DFT results

When the (11-20) face of F6Mn2Sn [No. 162] (5.5 Å film) is calculated with hybrid DFT (HSE06), the mean nearest-neighbour distance is 2.049 angstrom, the slab thickness d between the centres of the outermost atoms is 4.696 angstrom and the closest atom–atom distance is 1.995 angstrom.
When the (010) face of Br2TaTe2 [No. 12] (12.5 Å film) is calculated with DFT-PBEsol, the mean nearest-neighbour distance is 2.655 angstrom, the slab thickness d between the centres of the outermost atoms is 12.39 angstrom and the closest atom–atom distance is 2.452 angstrom.
We ran HSE06+D3 on a nanosheet of cadmium(II) bromide [No. 166] (4 layers) and found that its mean nearest-neighbour distance is 2.792 angstrom, its thickness between the outermost atoms is 22.63 angstrom and its average interlayer distance d is 6.504 angstrom.
When PdV [No. 123] (on the lattice of VAu) is calculated with DFT (r2SCAN), the mean nearest-neighbour distance is 2.778 angstrom and the ⟨d_NN⟩ (Pd site, 12-fold coordination) is 2.824 angstrom.
We ran DFT-PBEsol on the (11-20) surface of ZrCrAlC [P-6m2] (6.1 Å film) and found that its mean nearest-neighbour distance is 2.154 angstrom, its slab thickness d between the centres of the outermost atoms is 4.934 angstrom and its closest atom–atom distance is 1.858 angstrom.
We ran DFT (r2SCAN) on the (101) face of MgRh5Ta4 [No. 123] (11.4 Å film) and found that its mean nearest-neighbour distance is 2.635 angstrom, its slab thickness d between the centres of the outermost atoms is 10.58 angstrom and its closest atom–atom distance is 2.489 angstrom.
When CoPdPtRu [No. 47] (on the lattice of FeCoPtPd) is calculated with DFT-PBEsol, the mean nearest-neighbour distance is 2.635 angstrom and the ⟨d_NN⟩ (Ru site, 12-fold coordination) is 2.642 angstrom.
We ran DFT (r2SCAN) on the (010) surface of Pd6Cu5Ge [Cmmm] (12.6 Å film) and found that its mean nearest-neighbour distance is 2.545 angstrom, its slab thickness d between the centres of the outermost atoms is 10.84 angstrom and its closest atom–atom distance is 2.497 angstrom.